compound, symmetry, case, functional, remark, Seebeck coefficient at 900 K (doping 1e+18 per cm³) [μV/K], Seebeck coefficient at 900 K (doping 1e+19 per cm³) [μV/K], Seebeck coefficient at 900 K (doping 1e+20 per cm³) [μV/K], Seebeck coefficient at 900 K (doping 1e+21 per cm³) [μV/K]
ordered Ba0.5Ca0.5As, P-6m2, holes, HSE06+SOC, -, -157, 206, 231, 113
hexagonal Pd2Ge, P-62m, electrons, r2SCAN+SOC, "The undoped crystal's own electrons and holes change the coefficient by 10 μV/K or more up to 10²¹ per cm³ at 300 K, up to 10²¹ at 600 K and up to 10²¹ at 900 K, and the second set's often at heavier doping and lower temperature too. Those values, of which some even have their sign reversed, hang on the overlap, and on giving electrons and holes the same relaxation time. HSE06 gives these bands no gap", 10, 10, 10, 9
Sr2MgAsP, Cmc21, electrons, r2SCAN+SOC, -, -585, -388, -211, -99
CdCON2H4Cl2, P-1, holes, HSE06+SOC, "The holes are so heavy that they may hop rather than move in bands, which the calculation assumes", 847, 649, 450, 252